{"formula": "ScFe2BC", "sg": "Cmcm", "xc": "r2SCAN meta-GGA", "elastic constant C44 [GPa]": 82.5, "elastic constant C55 [GPa]": 153, "elastic constant C66 [GPa]": 102}
{"formula": "cubic Mo4AlTe4Se4", "sg": "F-43m", "xc": "r2SCAN meta-GGA", "mean Bader charge on aluminum atoms [e]": 2.02, "mean Bader charge on molybdenum atoms [e]": 0.93, "mean Bader charge on tellurium atoms [e]": -0.84, "mean Bader charge on selenium atoms [e]": -0.59}
{"formula": "rock-salt BaO", "sg": "Fm-3m", "xc": "r²SCAN0", "calculated min. direct gap [eV]": 4.215, "observed": "smallest direct gap = 3.98 eV (NaCl type, single crystal, 2 K, direct gap at X point)"}
{"formula": "triclinic C16H36Ag2N8O8", "sg": "P-1", "xc": "HSE06 hybrid DFT", "calculated lowest direct bandgap [eV]": 5.02, "bandgap calculated with spin–orbit coupling (SOC) [eV]": 4.98}
{"formula": "rocksalt ScSe", "sg": "Fm-3m", "case": "-2% biaxial strain in the (001) plane", "xc": "HSE06 hybrid DFT", "min. optical phonon freq. at Γ (imag. as negative) [cm⁻¹]": 233.8}
{"formula": "Sc2CrAlC", "sg": "P4/mmm", "xc": "r2SCAN meta-GGA", "plasma frequency [eV]": 2.25, "Fermi velocity v_F (rms) [×10⁵ m/s]": 3.51, "ρλ [×10⁻¹⁶ Ω m²]": 36.1, "ω_p,min [eV]": 2.02, "highest plasma frequency ω_p in any direction [eV]": 2.36, "ρλ product along the best axis [×10⁻¹⁶ Ω m²]": 33.0}
{"formula": "Mg3Pt5", "sg": "Cmmm", "xc": "r2SCAN meta-GGA", "remark": "metallic, and in good metals electrons carry most of the heat", "K/G": 2.29, "speed of longitudinal sound waves [km s⁻¹]": 4.34, "v_t [km s⁻¹]": 2.28, "mean acoustic wave velocity [km s⁻¹]": 2.55, "Debye characteristic temperature [K]": 305, "minimum phonon thermal conductivity [W m-1 K-1]": 0.80}
{"formula": "MnBr2Cl2", "sg": "C2/c", "xc": "HSE06 hybrid DFT", "largest absolute integrated magnetization in any Mn atomic sphere [μB]": 3.77, "largest absolute integrated magnetization in any Br atomic sphere [μB]": 0.10}